Calculated properties

Calculations on NbF5 in C2/m with HSE06 (remark: it relaxed far from the starting structure) yield a computed E<sub>g</sub> of 7.19 eV.
With r2SCAN, we obtain for Hf3ZrNi2Ge2Si2 in Cm a volume per atom of 15.9 Å³/atom.
Calculations on Ni7 Si2 Y3 in R-3m, no. 166 with r2SCAN yield an absorption cross section per unit volume of a small sphere in water from 400 to 700 nm of 19 μm²/μm³ and an absorption cross section per unit volume of a small sphere in water from 700 to 1350 nm of 5.0 μm²/μm³.
With HSE06, we obtain for ZnFeSiO<sub>4</sub>·H<sub>2</sub>O in Cc, no. 9 a largest magnitude of the magnetisation integrated over one Fe-centred atomic sphere of 3.45 Bohr magnetons.